Calculated properties

compound	symmetry	case	method	remark	result	experimental value
Cu2Sc2O5	Pna21	-	r2SCAN meta-GGA	-	magnetic moment per atom 0.0 Bohr magnetons per atom	-
V4Ti2CN5	P3m1	in the Ti2W4CN5 lattice	HSE06 hybrid DFT	-	magnetic moment per atom 0.2 Bohr magnetons per atom	-
PuNp2Na3Se6	C2/m	-	r2SCAN+rVV10	-	b-axis hole effective mass 1.1 m0; m_h* (∥ a) 1.2 m0; effective mass of holes along c* 34 m0	-
AlGa2Mn3	Cmmm	-	HSE06 hybrid DFT	-	magnetic moment per atom 1.8 Bohr magnetons per atom	-
TiPtSi	Pnma	(210) surface, ending in Si over Ti	r2SCAN meta-GGA	-	outward shift δz of outer Si atoms with respect to mid-slab 0.02 Å	-
palmierite (potassium lead sulfate)	-	bismuth substituting for lead	r2SCAN with HSE06 band edges	further charges may be stable	ZPL energy for hole capture by the 0 charge state 4.17 eV; lattice relaxation energy for hole capture by the 0 charge state 1.69 eV; mean phonon energy of the q → q + 1 hole-capture transition with q = 0 52 meV; classical nonradiative hole-trapping barrier (defect charge 0 before capture) 0.91 eV; free-to-bound emission peak (radiative hole capture, initial q = 0) 2.48 eV; emission linewidth at 300 K for hole capture by the 0 charge state 0.80 eV	-
RbK2UBr6	R3	-	r2SCAN+U	-	V_zz(Rb) 1.15 ×10²¹ V/m²; EFG asymmetry (Rb) 0.00; Rb quadrupolar coupling constant C_Q (absolute value) 3.73 MHz; highest NQR transition frequency for Rb 1.86 MHz	-
Pb2Mg2S3Se	R-3m	-	DFT-LDA	doubtful: the cell isn't fully relaxed	atomic volume 22 Å3/atom	-
AuPtPdNi	P4mm	-	r2SCAN+SOC	-	net spin magnetization 0.32 T	-
Sc2BaF8	C2	-	r2SCAN meta-GGA	signs depend on the cell's orientation	Pockels coefficient r61 0.39 pm/V; Pockels coefficient r63 -0.36 pm/V	-
BaRuAl3	Pm-3m	-	r2SCAN meta-GGA	-	average QTAIM atomic volume of Ba 27.1 Å3; average QTAIM atomic volume of Ru 42.8 Å3; average QTAIM atomic volume of Al 14.2 Å3	-
SnCdAgCuS2Te2	C2	-	DFT (PBEsol)	-	lowest optical-branch frequency at the BZ center (negative for an imaginary mode) 31.05 cm⁻¹	-
PdV2TiN	P4/mmm	-	r2SCAN meta-GGA	-	formation energy from the elements -0.9 eV atom⁻¹	-
B2 FeCo	Pm-3m	-	r2SCAN meta-GGA	-	magnetic moment per atom 2.4 Bohr magnetons per atom	saturation moment per atom = 2.42 μB (ordered alloy)
C11b CuZr2	-	-	r2SCAN meta-GGA	-	F_vib(50 K) 24 meV/atom; F_vib(100 K) 19 meV/atom; F_vib(200 K) -4 meV/atom; F_vib(298 K) -38 meV/atom; F_vib(600 K) -188 meV/atom; F_vib(1000 K) -446 meV/atom	-
BiNiY	P63/mmc	-	PET-OMat-S (machine-learned potential)	-	Voigt–Reuss–Hill shear modulus 21.72 GPa; Hill-averaged Young's modulus 59.52 GPa; stiffness matrix element C11 124.3 GPa; stiffness matrix element C12 104.2 GPa; stiffness matrix element C13 52.01 GPa; stiffness matrix element C33 78.02 GPa	-
Mg0.625Ni0.375WO4	P2/c	substitutionally disordered alloy	r2SCAN+U	-	alloy interaction parameter 0.014 eV per shared site; crystal density 7.27 g/cm^3; V/V_Vegard − 1 0.0 %	-
Ag2CmO4	C2/c	-	r2SCAN shifted to the HSE06 gap	-	calculated absorption threshold measured from the band-gap energy 0.39 eV; photon energy at which the direct absorption coefficient reaches 10 μm⁻¹ 1.86 eV; α_direct at λ = 589 nm 17 per μm; limiting efficiency of a 0.5-micrometre-thick solar cell based on the direct absorption spectrum 22.7 %	-
tetradymite-type Bi2TeSe2	-	interstitial selenium, at the allowed chemical potentials that minimize its formation energy	r2SCAN+rVV10 with HSE06 band edges	further charges may be stable	defect formation energy of the +1 charge state for E_F at the valence band edge 1.46 eV; defect formation energy of the 0 charge state for E_F at the valence band edge 1.51 eV	-
Nb2TaC	Cmmm	-	RPA@r2SCAN	doubtful: it includes the strain energy of another functional's geometry	formation energy from the elements -0.3 eV atom⁻¹	-
GaZn2AuBa	I4mm	-	DFT (PBEsol)	-	lowest optical-branch frequency at the BZ center (negative for an imaginary mode) 51.72 cm⁻¹	-
praseodymium zirconate	Fd-3m	-	r2SCAN meta-GGA	-	Pr 5d orbital occupancy per atom 1.2; Pr 5d-band center vs. VBM (occupied states) -2.34 eV; Zr 4d orbital occupancy per atom 1.7; Zr 4d-band center vs. VBM (occupied states) -2.76 eV; O 2p orbital occupancy per atom 4.9; O 2p-band center vs. VBM (occupied states) -1.71 eV	-
SnZn2GeP4	I-4	-	HSE06 hybrid DFT	-	calculated band-gap energy 1.9 eV	-
Ta3LuO9	Pnma	-	r2SCAN+SOC	-	valence-band spin-splitting energy 0.00 meV; valence-band spin-splitting strength α_v 0.00 eV Å; conduction-band spin splitting 0.00 meV; spin-splitting coefficient α for conduction electrons 0.00 eV Å	-
Ti5TaNb2	Cm	-	r2SCAN meta-GGA	-	lightness in the CIE L*a*b* color space 78; color coordinate a* 0.00; colour coordinate b* -1; metric chroma C*_ab 1	-
Fe2Pt	Immm	-	r2SCAN meta-GGA	-	atomic volume 13 Å3/atom	-
Mg3CoAl3Si2	P-62m	-	r2SCAN meta-GGA	-	C11 149 GPa; C12 41.9 GPa; C13 77.2 GPa; C33 83.1 GPa; C44 66.8 GPa	-
Ga5Cu3Sr2	Ibam	-	r2SCAN meta-GGA	-	Cu 3d orbital occupancy per atom 9.7; Cu 3d-band center vs. E_F (occupied states) -3.20 eV; Ga 4s orbital occupancy per atom 1.3; Ga 4s-band center vs. E_F (occupied states) -6.17 eV; Ga 4p orbital occupancy per atom 2.5; Ga 4p-band center vs. E_F (occupied states) -2.64 eV	-
AlDy2	Pnma	-	r2SCAN meta-GGA	-	average QTAIM charge of Dy 0.99 e; average QTAIM charge of Al -1.98 e	-
Zn3Co4	I4/mmm	-	r2SCAN meta-GGA	-	d_NN(Co–Co) 2.39 Å; shortest Co–Zn bond length 2.56 Å	-
HgMg4STe4	R3m	-	r2SCAN meta-GGA	-	atomic volume 32 Å3/atom	-
Mo2WV	P4/mmm	-	r2SCAN meta-GGA	-	average QTAIM charge of V 0.70 e; average QTAIM charge of W -0.14 e; average QTAIM charge of Mo -0.28 e	-